First-principles data

DFT-HSE06 run on CuMgCl₄ [P2₁/c, No. 14] finished: calculated band gap Eg = 2.85 eV
r²SCAN+U run on mullite-type SmMn₂O₅ finished: volume per atom = 11.3 Å³ per atom